Computed values

Crystal	Symmetry	Case	Theory	Remark	Formation energy (EF = Eg/2) [eV]
2H-tungsten diselenide	-	P incorporated on the W sublattice, optimal growth conditions for forming the defect	r2SCAN+rVV10 with HSE06 band edges	further charges may be stable	2.38
SrZnAsF	P4/nmm	F on As's site, in the growth that favours it most	r2SCAN with HSE06 band edges	further charges may be stable	1.84
8H-silicon carbide	-	As incorporated on the Si sublattice, growth environment in which the defect forms most readily, lattice site 2b (1/3, 2/3, 0.38)	r2SCAN with HSE06 band edges	further charges may be stable	1.40
Y3CuSiS7	P63	Mg on Y's site, in the growth that favours it most	r2SCAN with HSE06 band edges	further charges may be stable	0.70
CuAu-I ordered InGaAs2	P-4m2	Fe on Ga's site, in the growth that favours it most	r2SCAN+rVV10 with HSE06 band edges	-	0.90
BaAg2MgV2O8	#147	interstitial H atom, at the chemical potentials of the host's decomposition phases	r2SCAN with HSE06 band edges	-	1.19
LaTa3O9	C2/m	F on O's site, site 4i at 0.32 0 0.0, in the growth that favours it most	r2SCAN with HSE06 band edges	-	-1.73
AgAuCl4	C2/c	interstitial Li, in equilibrium with the phases into which the crystal would decompose	r2SCAN+rVV10 with HSE06 band edges	further charges may be stable	0.49
BeGeN2	I-42d	O on N's site, in equilibrium with the phases into which the crystal would decompose	r2SCAN with HSE06 band edges	-	1.69
Ca3BN3	#123	Fe incorporated on the Ca sublattice, 1a site (0, 0, 0), most favorable growth conditions for the defect	r2SCAN with HSE06 band edges	-	2.01
K3Ge(OH)S3·H2O	#2	O-on-S antisite defect, Wyckoff position 2i (0.16, 0.89, 0.74), chemical potentials set by the decomposition products	r2SCAN with HSE06 band edges	further charges may be stable	0.36
monoclinic dysprosia	-	Hf incorporated on the Dy sublattice, 4i site at (0.47, 0, 0.19), under the growth conditions most favorable for the defect	r2SCAN with HSE06 band edges	-	-1.62
Cu2CdGeSeS3	Cm	interstitial H, in the growth that favours it most	r2SCAN with HSE06 band edges	-	1.57
YSc5N6	#12	C incorporated on the N sublattice, 4i site at (0.26, 0, 0.74), under the growth conditions most favorable for the defect	r2SCAN with HSE06 band edges	-	1.19
bismuth disulfide	#12	Cl incorporated on the S sublattice, 4i site at (0.16, 0, 0.84), under the growth conditions most favorable for the defect	r2SCAN+rVV10 with HSE06 band edges	-	0.50
Li2In2SiSe6	#9	Al incorporated on the Si sublattice, optimal growth conditions for forming the defect	r2SCAN+rVV10 with HSE06 band edges	-	0.61
silver(III) oxide	#43	interstitial Li atom, at the chemical potentials of the host's decomposition phases	r2SCAN with HSE06 band edges	-	0.14
dibarium silicide	#62	La incorporated on the Ba sublattice, Wyckoff 4c, x = 0.15, y = 0.25, z = 0.58, in the chemical potential limit that most favors the defect	r2SCAN with HSE06 band edges	further charges may be stable; Its formation energy is below zero at every Fermi level, so either the crystal takes up this defect in bulk, or a competing phase that would limit it isn't listed	-0.25
TiSnO3	#87	vacant O site, 8h site at (0.05, 0.76, 0), under the most favorable growth conditions for the defect	r2SCAN+rVV10 with HSE06 band edges	further charges may be stable; By its imaginary polar vibration the perfect crystal would distort at 0 K, and these numbers are for the undistorted form	0.89
ZnIn2SnP4	I-42m	Sb on Sn's site, in the growth that favours it most	r2SCAN with HSE06 band edges	-	0.96
Ag2InAlO4	P-3m1	O vacancy, site 2d at 1/3 2/3 0.09, in equilibrium with the phases into which the crystal would decompose	r2SCAN with HSE06 band edges	further charges may be stable	2.60